ZnSn2Cl6 (space group P-1) by r²SCAN => unit cell volume 506.0 Å³, number of atoms in the cell 18
C6H3Cl3 (space group C2/c) by rVV10 => unit cell volume (Z = 4) 678.8 Å³, volume per atom 14.14 Å³
Sc2CO (space group P-6m2) by MACE-MPA-0 (machine-learned potential) => unit cell volume 55.12 Å³, number of formula units Z 1, volume per atom 13.78 Å³
InGa3AlN5 (space group R3m) by PET-OMAD-S (machine-learned potential) => unit cell volume (hexagonal axes) 359.7 Å³, number of atoms in the cell 30
CuAuSn (space group P4/nmm) by GGA-PBEsol => unit cell volume 114.1 Å³, number of atoms in the cell 6
BaFeO2F (space group P4/mmm) by GGA-PBE => unit cell volume (Z = 1) 66.75 Å³
Hf2Zr2O (space group P-3m1) by r²SCAN => unit cell volume (Z = 1) 93.50 Å³
Sn5Te4 (space group R-3m) by r2SCAN+rVV10 => unit cell volume (hexagonal axes) 932.0 Å³, number of atoms in the cell 27
Ba2YAuO6 (space group Fm-3m) by r²SCAN => unit cell volume (Z = 4) 590.2 Å³
FrLiCuPo2 (space group I-4m2) by PET-MAD-S 1.6 (machine-learned potential) (remark: doubtful: it relaxed to a cell whose proportions differ from the given one's by over 8%) => unit cell volume 328.2 Å³, number of atoms in the cell 10, volume per atom 32.82 Å³
Zr3TiCo4Ge4 (space group Pm) by PET-OMat-S (machine-learned potential) => unit cell volume (12 atoms) 182.3 Å³
PdSiGe2P2 (space group P1) by HISS => unit cell volume (Z = 2) 213.2 Å³
La7Ga16TaO36 (space group P1) by r²SCAN => unit cell volume (Z = 1) 771.0 Å³
Sr3CaSe4 (space group Cmmm) by PET-OMAD-S+D3(BJ) (machine-learned potential) => unit cell volume 439.3 Å³, number of formula units Z 2, volume per atom 27.46 Å³
ScMnCo2Si2 (space group P2_1/m) by r²SCAN => unit cell volume (Z = 2) 158.9 Å³, volume per atom 13.24 Å³
MgTiO3 (space group I4/mcm) by SevenNet-0 (machine-learned potential) => unit cell volume 214.2 Å³, number of formula units Z 4, volume per atom 10.71 Å³
NiPdAu2Sn8 (space group I4/mmm) by GGA-PBEsol => unit cell volume (Z = 2) 550.6 Å³
CuAu-I ordered In0.5Ga0.5As (space group P-4m2) by revTPSS => unit cell volume (4 atoms) 102.6 Å³
LaAg5Se4 (space group C2/m) by r2SCAN-L => unit cell volume (20 atoms) 498.2 Å³
Sn (space group I4/mmm) by GGA-PBEsol => unit cell volume (8 atoms) 300.2 Å³
In3AlSb2Te6 (space group C2/m) by LDA => unit cell volume 699.0 Å³, number of formula units Z 2
MnHf(BO3)2 (space group R-3) by r2SCAN+U => unit cell volume (hexagonal axes) 309.9 Å³, number of atoms in the cell 30
Y6MgSi2S14 (space group P3) by r²SCAN => unit cell volume (23 atoms) 478.9 Å³
Al3N2P (space group I-4m2) by GGA-PBEsol => unit cell volume (12 atoms) 158.1 Å³
ScHfMo4 (space group F-43m) by TM => unit cell volume 428.8 Å³, number of atoms in the cell 24, volume per atom 17.87 Å³
Sr4Sb2N (space group I4/mmm) by PET-OMat-S (machine-learned potential) => unit cell volume 445.1 Å³, number of atoms in the cell 14
Ca2NiIrN2 (space group P4_2/mnm) by r2SCAN+rVV10 => unit cell volume (Z = 2) 184.9 Å³, volume per atom 15.41 Å³
L10 CoPt (space group P4/mmm) by GGA-PBEsol => unit cell volume (Z = 1) 25.96 Å³, volume per atom 12.98 Å³
Ag3Zn6Al (space group P2_1/m) by r²SCAN => unit cell volume (20 atoms) 302.6 Å³, volume per atom 15.13 Å³
TaAl3 (space group P4/mmm) by HSE => unit cell volume (Z = 1) 66.36 Å³, volume per atom 16.59 Å³
RhNi3Al4 (space group P4/mmm) by GGA-PBEsol => unit cell volume 96.88 Å³, number of formula units Z 1
MoNbS2Se2 (space group Amm2) by BEEF-vdW => unit cell volume (12 atoms) 258.3 Å³, volume per atom 21.52 Å³